monoclinic Al2CaTeO6 (C2/c, No. 15) by r2SCAN (remark: has imaginary modes) → most negative vibrational frequency of the lattice -63 1/cm, max. phonon frequency 968 1/cm, frequency of the highest longitudinal optical (LO) mode at the Γ point 968 1/cm